Computed values

When GaSnO4B (space group Pnma, No. 62) is calculated with DFT (r2SCAN), the maximum phonon wavenumber is 1347 1/cm, the average phonon wavenumber is 467 1/cm, the θD (from mean phonon frequency) is 896 K, the widest gap in the phonon density of states is 258 1/cm, the ZPVE is 86.9 meV per atom and the isochoric specific heat capacity (298 K) is 0.449 J g⁻¹ K⁻¹. We ran r2SCAN+rVV10 on In8Sr19N7 (space group Fm-3m, No. 225) (remark: has imaginary modes) and found that its maximum phonon wavenumber is 461 1/cm. When Ba(O2)5 (space group P4/mmm) is calculated with r2SCAN+rVV10 (remark: has imaginary modes; may be too low, without LO-TO splitting), the maximum phonon wavenumber is 1607 1/cm. We ran DFT (r2SCAN) on PtZnCuO4 (space group Imma, No. 74) and found that its maximum phonon wavenumber is 666 1/cm, its highest LO phonon frequency at Γ is 646 1/cm, its average phonon wavenumber is 361 1/cm, its θD (from mean phonon frequency) is 693 K, its widest gap in the phonon density of states is 0 1/cm and its ZPVE is 67.2 meV per atom. We ran r2SCAN+rVV10 on Mo2TeSe3 (space group P3m1) and found that its maximum phonon wavenumber is 349 1/cm, its highest LO phonon frequency at Γ is 349 1/cm, its average phonon wavenumber is 191 1/cm, its θD (from mean phonon frequency) is 367 K, its widest gap in the phonon density of states is 15 1/cm and its ZPVE is 35.6 meV per atom. We ran DFT (r2SCAN) on LiIO3 (space group P42/n) and found that its maximum phonon wavenumber is 850 1/cm, its highest LO phonon frequency at Γ is 848 1/cm, its average phonon wavenumber is 364 1/cm, its θD (from mean phonon frequency) is 698 K, its widest gap in the phonon density of states is 208 1/cm and its ZPVE is 67.7 meV per atom. Experiment gives LiIO3 (hexagonal, P63) a Debye temperature of 311.2 K (298 K, from elastic constants, Hill average of measured adiabatic single-crystal elastic constants). When Eu2RbBr5 (space group I4/mcm, No. 140) is calculated with r2SCAN+rVV10, the maximum phonon wavenumber is 158 1/cm, the highest LO phonon frequency at Γ is 153 1/cm, the average phonon wavenumber is 90 1/cm, the θD (from mean phonon frequency) is 172 K, the widest gap in the phonon density of states is 0 1/cm and the ZPVE is 16.7 meV per atom. When CsCoCl3 (space group P63/mmc) is calculated with r2SCAN+U+rVV10, the maximum phonon wavenumber is 279 1/cm, the average phonon wavenumber is 142 1/cm, the θD (from mean phonon frequency) is 272 K, the widest gap in the phonon density of states is 0 1/cm, the ZPVE is 26.3 meV per atom and the isochoric specific heat capacity (298 K) is 0.399 J g⁻¹ K⁻¹. When V3Mn2Ca3O12 (space group Ia-3d, No. 230) is calculated with r2SCAN+U (remark: has imaginary modes; may be too low, without LO-TO splitting), the maximum phonon wavenumber is 854 1/cm. When copper(III) oxide (space group R-3c, No. 167) is calculated with DFT (r2SCAN), the maximum phonon wavenumber is 593 1/cm, the average phonon wavenumber is 366 1/cm, the θD (from mean phonon frequency) is 702 K, the widest gap in the phonon density of states is 0 1/cm, the ZPVE is 68.0 meV per atom and the isochoric specific heat capacity (298 K) is 0.544 J g⁻¹ K⁻¹. When ordered Hg0.25Cd0.75Te (space group I-42m, No. 121) is calculated with r2SCAN+rVV10, the maximum phonon wavenumber is 162 1/cm, the highest LO phonon frequency at Γ is 162 1/cm, the average phonon wavenumber is 97 1/cm, the θD (from mean phonon frequency) is 186 K, the widest gap in the phonon density of states is 0 1/cm and the ZPVE is 18.0 meV per atom. We ran r2SCAN+rVV10 on AlNaK2As2 (space group Ibam, No. 72) and found that its maximum phonon wavenumber is 342 1/cm, its average phonon wavenumber is 157 1/cm, its θD (from mean phonon frequency) is 300 K, its widest gap in the phonon density of states is 19 1/cm, its ZPVE is 29.1 meV per atom and its isochoric specific heat capacity (298 K) is 0.508 J g⁻¹ K⁻¹.